According to r2SCAN+rVV10, HoCl2F (Immm) has a unit cell volume of 192.2 Å³ and a number of formula units Z of 2.

According to hybrid DFT (HSE06), ZrTiWSi2 (Cmmm) has a unit cell volume (20 atoms) of 315.2 Å³.

According to MACE-MPA-0 (machine-learned potential), orthorhombic ordered Mg0.25Zn0.75Se (Pmm2, no. 25) has a unit cell volume of 196.6 Å³ and a number of atoms in the cell of 8.

At the SevenNet-0 (machine-learned potential) level, tetragonal CaAg2Ga2 (P4/nmm, no. 129) shows a unit cell volume of 212.8 Å³ and a number of formula units Z of 2.

At the DFT (PBEsol) level, NiAs-type beryllium selenide shows a unit cell volume of 58.10 Å³ and a number of atoms in the cell of 4.

At the MACE-MPA-0 (machine-learned potential) level, monoclinic SrNb2O6 (strontium metaniobate) (C2/m, no. 12) shows a unit cell volume of 274.9 Å³ and a number of atoms in the cell of 18.

At the r2SCAN+rVV10 level, tetragonal Rb5CuO2Te (P4/mmm, no. 123) shows a unit cell volume of 288.4 Å³, a number of atoms in the cell of 9 and a volume per atom of 32.05 Å³.

According to DFT (PBEsol), cristobalite-like germanium diselenide (I-42d, no. 122) has a unit cell volume of 321.9 Å³ and a number of atoms in the cell of 12.

At the r2SCAN+rVV10 level, orthorhombic VCr3B2 (Fmm2, no. 42) shows a unit cell volume of 227.4 Å³ and a number of atoms in the cell of 24.

At the DFT (r2SCAN) level, cubic K2CoF6 (Fm-3m, no. 225) shows a unit cell volume of 534.3 Å³ and a number of atoms in the cell of 36.

At the HSE06+D3 level, triclinic C14H12Cl6Si2 (P-1, no. 2) shows a unit cell volume of 464.1 Å³ and a number of atoms in the cell of 34.

At the PET-OMAD-S (machine-learned potential) level, cubic HfAu2Al (Fm-3m, no. 225) shows a unit cell volume (Z = 4) of 279.3 Å³.

According to PET-MAD-S 1.6 (machine-learned potential), rhombohedral InBP2 (R3m, no. 160) has a unit cell volume (hexagonal axes, 24 atoms) of 434.1 Å³.

At the DFT (r2SCAN) level, rhombohedral LiMnF3 (R3c, no. 161) shows a unit cell volume (hexagonal axes) of 327.3 Å³, a number of formula units Z of 6 and a volume per atom of 10.91 Å³.

According to DFT (PBEsol), monoclinic CoPt3Cu8Al2 (Pm, no. 6) has a unit cell volume of 178.3 Å³ and a number of atoms in the cell of 14.

According to r2SCAN+D3(BJ)-ATM, orthorhombic BaCuGa2 (Cmcm, no. 63) has a unit cell volume of 359.5 Å³ and a number of atoms in the cell of 16.

According to BEEF-vdW, orthorhombic TiNi3 (Pmmn, no. 59) has a unit cell volume (8 atoms) of 95.61 Å³.

At the DFT (r2SCAN) level, monoclinic OsIrSiP7 (P21, no. 4) shows a unit cell volume of 320.0 Å³ and a number of atoms in the cell of 20.

According to DFT (r2SCAN), monoclinic CaAl2O4 (monocalcium aluminate) (P21/m, no. 11) has a unit cell volume of 144.5 Å³ and a number of atoms in the cell of 14.

According to DFT (r2SCAN), Cd2Cu2PAs (P-6m2) has a unit cell volume of 106.9 Å³ and a number of atoms in the cell of 6.

According to PET-OMat-S (machine-learned potential), tetragonal Be2CdHgSe4 (I-4, no. 82) has a unit cell volume of 364.8 Å³, a number of formula units Z of 2 and a volume per atom of 22.80 Å³.

At the r2SCAN+rVV10 level, monoclinic ordered Cs0.5Rb1.5AgSb (Pm, no. 6) shows a unit cell volume of 303.2 Å³ and a number of atoms in the cell of 8.

According to DFT (r2SCAN), La2Au6Si3 (P-62m) has a unit cell volume of 226.3 Å³ and a number of formula units Z of 1.

At the hybrid DFT (HSE06) level, rhombohedral BaTiO3 (barium titanium oxide) (R-3, no. 148) shows a unit cell volume (hexagonal axes, 30 atoms) of 430.2 Å³ and a volume per atom of 14.34 Å³.